Calculated properties

With PBEsol, we obtain for NbMo2 (space group Cmcm) (at 6 GPa) a computed bandgap of 0.0 eV.
With HSE06, we obtain for Cu2InAlTeS3 (space group P1) a computed bandgap of 1.7 eV.
With r2SCAN-L, we obtain for FeNiCo$_{6}$Al$_{4}$ (space group #47) ((1+1) SL) a computed bandgap of 0.0 eV.
Calculations on AgScSiSe$_{4}$ (space group #82) with PBE0 yield a computed bandgap of 3.2 eV.
With B3LYP, we obtain for Mg3Zn2S4Te (space group P1) a computed bandgap of 3.9 eV.
With HSE06, we obtain for FrLi$_{2}$Bi (space group #59) a computed bandgap of 0.6 eV.
With HSE06, we obtain for Al5P4As (space group I-4m2) a computed bandgap of 2.2 eV.
Calculations on SrNpBr$_{6}$ (space group #148) with r2SCAN+U yield a computed bandgap of 1.9 eV.
Calculations on CuGaSTe (space group #24) (in the CuAlSTe lattice) with revM11 yield a computed bandgap of 5.9 eV.
Calculations on InAlTe$_{3}$ (space group #161) with HSE06 yield a computed bandgap of 0.0 eV.
Experimentally, Bi2MoO6 (aurivillius, Pca21) has a band gap of 2.7 eV. Calculations on Bi2MoO6 (space group P21/c) with B3LYP (remark: it relaxed far from the starting structure) yield a computed bandgap of 4.5 eV.
Calculations on Pd$_{8}$In$_{2}$S (space group #123) with HSE06 yield a computed bandgap of 0.0 eV.
With r2SCAN+D4, we obtain for AlBiO$_{3}$ (space group #12) ((001)-plane biaxial strain: +2%) a computed bandgap of 3.0 eV.
Calculations on CdGeSbAs (space group #9) with HSE06 yield a computed bandgap of 0.3 eV.
Calculations on Rb$_{2}$BeH$_{4}$ (space group #62) with r2SCANh yield a computed bandgap of 5.8 eV.
With r2SCAN+SOC, we obtain for a (10$\bar{1}$0)-oriented surface of Cs$_{2}$BiF$_{6}$ (space group #164) (d$_{slab}$ = 22.4 Å) a computed bandgap of 0.0 eV.
With DD-PBE0, we obtain for YGeTaO$_{6}$ (space group #163) a computed bandgap of 5.8 eV.
With HSE06, we obtain for Ba$_{4}$Li$_{3}$AgAs$_{4}$ (space group #44) a computed bandgap of 1.3 eV.
With HSE06, we obtain for the (110) surface of Ti2MoPd (space group Fm-3m) (6.6 Å film) a computed bandgap of 0.0 eV.
With HSE06, we obtain for Mg$_{2}$ScCr$_{3}$Se$_{8}$ (space group #166) a computed bandgap of 1.9 eV.
With r2SCAN, we obtain for Pt$_{2}$Rh (space group #164) a computed bandgap of 0.0 eV.
Calculations on Ca$_{7}$Ir$_{16}$NbO$_{48}$ (space group #12) with r2SCAN yield a computed bandgap of 0.0 eV.
With HSE06, we obtain for Na2NiF5 (space group C2/c) a computed bandgap of 3.8 eV.
When Se (P3121) is measured, the band gap is 1.8 eV (298 K). With HSE06, we obtain for trigonal Se a computed bandgap of 1.6 eV.
Calculations on MgNbRuNi (space group #216) with LDA yield a computed bandgap of 0.0 eV.
Calculations on Y$_{5}$C$_{3}$As (space group #55) with r2SCAN yield a computed bandgap of 0.0 eV.
Calculations on Ag$_{2}$TeCl$_{6}$ (space group #148) (33% unlike-species pairs, R$\bar{3}$ ordering) with HSE12s (remark: doubtful: a label or description may not fit the structure that was computed) yield a computed bandgap of 2.8 eV.
Calculations on SrMn$_{2}$As$_{2}$ (space group #164) with rVV10 yield a computed bandgap of 0.0 eV.
Calculations on LiLaTe$_{2}$ (space group #164) with AM05 yield a computed bandgap of 1.0 eV.
With HSE06, we obtain for a chemically disordered alloy of Ba$_{3}$MnVO$_{8}$ (space group #166) a computed bandgap of 3.7 eV.
Calculations on IrTe$_{3}$ (space group #58) with r2SCAN+rVV10 yield a computed bandgap of 0.2 eV.
Calculations on Tl$_{5}$PaS$_{4}$ (space group #12) with HSE06 yield a computed bandgap of 0.0 eV.